We ran DFT-r2SCAN on FeBe4Si (space group F-43m) and found that its energy above hull is 0.0 meV/atom, its cohesive energy is 4.25 eV/atom and its density is 4.06 g/cm³. We ran DFT-r2SCAN on Ca3Ir4Ga7 (space group C2/m) and found that its energy of formation is -0.6 eV/atom. When SrLa2YCo (space group P4/mmm) is calculated with DFT-r2SCAN, the wavelength (dip in reflectance) is 630 nm and the reflectance (dip in reflectance) is 49 %. When a Sb2TeS2(100) slab (space group Pnma) is calculated with r2SCAN+rVV10, the surface ionization energy is 5.5 eV.